First-principles data

Compound & Space group & Case & Functional & Result \\
\hline
Ag2In2Se3S & C2 & - & r2SCAN+rVV10 and r2SCAN & maximum longitudinal piezoelectric stress coefficient 0.33 C m⁻²; longitudinal piezoelectric d constant maximised over direction 9.8 pC/N; maximum longitudinal piezoelectric voltage coefficient 97.0 mV m/N; largest electromechanical coupling k_t² 1.7 %; largest thickness-shear coupling k² 4.3 %; maximum e_31,f of a clamped film 0.42 C m⁻² \\
Y2CrN & C2/m & - & r2SCAN & calculated electronic band gap 0.0 eV \\
Ni2PtCu5 & I4/mmm & - & r2SCAN & modulus of rigidity 65.4 GPa; E 176 GPa; Poisson ratio 0.35; ρ 11.2 g/cm3; B 191 GPa; universal elastic anisotropy index 1.5 \\
aluminum nitride & R3m & - & LDA & energy difference ΔE with respect to the wurtzite phase 12.59 meV per atom \\
hexagonal SrNiO3 & P63/mmc & at 6 GPa & HSE06 & volume per atom 11 Å3/atom \\
CaIn2ZrO6 & R3 & - & HSE06 & calculated E_g^dir 4.30 eV; calculated band-gap energy (incl. SOC) 4.27 eV \\
MnFeIn2 & Fm-3m & - & r2SCAN & lowest q = 0 optical phonon frequency ν_opt (minus sign if imaginary) 113.9 cm-1 \\
NaOsO3 & Pnma & - & r2SCAN and HSE06 & ε_inf 9.20; ionic dielectric constant 22.5; refractive index 3.03; birefringence Δn 0.051; electronic zero-frequency reflectivity R(0) 0.254; optical polarizability 9.44 Å³ per formula unit \\
Rh3Si4 & Pnma & (001) surface, ending in Si over Rh & r2SCAN & surface energy 1.8 J m⁻² \\
Pm-3m LaCd(100) on Pmn21 AgCu2PS4(010) & - & - & r2SCAN+rVV10 & shortest nearest-neighbour distance across the interface 2.69 Å; potential step due to the interface dipole -2.12 eV \\
NaI·2H2O & P-1 & p-type conduction & r2SCAN + SOC & S (900 K, doping 1e+18 cm⁻³) 794 μV/K; S (900 K, doping 1e+19 cm⁻³) 596 μV/K; S (900 K, doping 1e+20 cm⁻³) 397 μV/K; S (900 K, doping 1e+21 cm⁻³) 194 μV/K \\
ullmannite-type BiIrSe & - & p-type conduction & HSE06 + SOC & (S²σ/τ)_max at room temperature 14 ×10¹⁰ W/(m K² s); (S²σ/τ)_max at T = 600 K 35 ×10¹⁰ W/(m K² s); (S²σ/τ)_max at T = 900 K 51 ×10¹⁰ W/(m K² s) \\
Nb3Rh3Pd2 & Immm & - & r2SCAN & density of states at the Fermi level 0.69 per eV per atom \\
BaScSe2F & P4/mmm & absolute temperature 300 K & r2SCAN & frequency ω at which the normalized cumulative κ_L of 100 nm grains reaches 50% 137 cm-1; frequency ω at which the normalized cumulative κ_L of 100 nm grains reaches 90% 247 cm-1 \\
MoO3(100) (Pnma) on Mg2Si(110) (Fm-3m), lattice match 2 & - & - & r2SCAN+rVV10 & work of separation 1.83 J m⁻²; shortest nearest-neighbour distance across the interface 1.73 Å; potential step due to the interface dipole 2.46 eV \\
GdMo2SbO9 & C2/c & - & r2SCAN+U & ρ 4.92 g/cm3; energy above the convex hull of competing phases 13 meV per atom \\
ordered Mg0.75Hg0.25Se & P-43m & (210) surface plane, terminated by Hg (out of MgHg), with Se, a half layer of Mg and Se beneath, from the bulk band edges & HSE06 & E_vac − E_VBM 6.4 eV \\
β′-TiCu4 & - & Mo_Ti defect, 1/6 substitution & mTASK & density of states within about 0.4 eV of the Fermi energy 0.501 states/eV per atom \\
Cd2Zn3S4Se & I-4m2 & - & PET-MAD-S 1.6 (machine-learned potential) & lowest q = 0 optical phonon frequency ν_opt (minus sign if imaginary) 29.87 cm-1; lattice thermal conductivity at room temperature, averaged over x, y and z 4.603 W/(m·K); lattice contribution to the thermal conductivity normal to the c axis at room temperature 5.597 W/(m·K); orientation-averaged phonon thermal conductivity at room temperature for isotopically pure material 4.726 W/(m·K) \\
Np2O5Cl4 & P-1 & - & r2SCAN+rVV10 & main component V_zz of the EFG tensor at Np 125 ×10²¹ V/m²; (V_xx − V_yy)/V_zz at the Np site 0.16 \\
PdCuSn & P4/nmm & - & SOGGA & ΔE_f -0.3 eV atom⁻¹ \\
MnFe2Zn6 & C2/m & - & r2SCAN & plasma energy ħω_p 6.07 eV; v_F,rms 7.70 ×10⁵ m/s; ρ·λ 12.1 ×10⁻¹⁶ Ω m²; ħω_p,min 5.67 eV; largest principal plasma frequency 6.36 eV; ρ × λ (best axis) 10.9 ×10⁻¹⁶ Ω m² \\
Ba2Gd2Si4O13 & C2/c & - & r2SCAN shifted to the HSE06 gap & E_onset (direct absorption, α = 1/μm) 6.74 eV; calculated absorption onset relative to the band gap 0.09 eV; E_onset (direct absorption, α = 10/μm) 8.12 eV; linear absorption coefficient (direct transitions, 589 nm) 0.00 per μm; photovoltaic efficiency limit of a 0.5 μm film from direct optical transitions 0.0 % \\
BaAgAsO4 & Cmcm & - & vdW-DF-cx & volume per atom 17 Å3/atom \\